* KCuIr2S4 [P-3m1]: HSE06 hybrid DFT volume of the unit cell (Z = 1) 153.8 Å³